DFT results

CsSb (P212121) by r²SCAN+rVV10 and r²SCAN (remark: signs depend on the cell's orientation) => d14 10.6 pC/N, d25 19.6 pC/N, d36 -3.4 pC/N
Ta₂FePdSn₂ (I4̄2d) by r2SCAN meta-GGA (remark: signs depend on the cell's orientation) => d14 13.7 pC/N, d36 19.0 pC/N
BaLaNiNbO₆ (P1) by r²SCAN+U and HSE06 (remark: signs depend on the cell's orientation) => d11 -4.4 pC/N, d12 3.8 pC/N, d13 -1.5 pC/N, d14 0.0 pC/N, d15 -3.0 pC/N, d16 1.4 pC/N
Gd3InO6 (Cmc21) by r²SCAN and HSE06 (remark: signs depend on the cell's orientation) => d15 6.7 pC/N, d24 12.0 pC/N, d31 -1.5 pC/N, d32 2.4 pC/N, d33 1.0 pC/N
PbVO3 (P4mm) by r²SCAN+U and HSE06 (remark: signs depend on the cell's orientation) => d15 17.5 pC/N, d31 -1.7 pC/N, d33 38.9 pC/N
ordered Hg₀.₅Cd₀.₅Te (Pmn2₁) by r²SCAN+rVV10 and r²SCAN (remark: signs depend on the cell's orientation) => d15 -6.5 pC/N, d24 -5.8 pC/N, d31 -2.3 pC/N, d32 -1.8 pC/N, d33 2.8 pC/N
Ag₂HgSiS₄ (Pmn2₁) by r2SCAN meta-GGA (remark: signs depend on the cell's orientation) => d15 -23.4 pC/N, d24 -19.3 pC/N, d31 -0.8 pC/N, d32 -12.0 pC/N, d33 12.3 pC/N
orthorhombic CaBi₂Ta₂O₉ by r2SCAN meta-GGA (remark: signs depend on the cell's orientation) => d15 -16.5 pC/N, d24 48.0 pC/N, d31 5.7 pC/N, d32 6.5 pC/N, d33 18.0 pC/N
Li₂VO(SO₄)₂ (I4cm) by r²SCAN+U and HSE06 (remark: signs depend on the cell's orientation) => d15 17.2 pC/N, d31 -0.6 pC/N, d33 2.2 pC/N
LiNdTi₂O₆ (Pmc2₁) by r2SCAN meta-GGA (remark: signs depend on the cell's orientation) => d15 -16.9 pC/N, d24 -61.9 pC/N, d31 9.6 pC/N, d32 -2.0 pC/N, d33 -25.0 pC/N
Au3AsS3 (R3c) by r2SCAN meta-GGA (remark: signs depend on the cell's orientation) => d15 -10.0 pC/N, d22 -1.6 pC/N, d31 2.9 pC/N, d33 -12.8 pC/N
MgZnO2 (P3m1) by r2SCAN meta-GGA (remark: signs depend on the cell's orientation) => d15 9.4 pC/N, d22 -0.2 pC/N, d31 7.1 pC/N, d33 -16.4 pC/N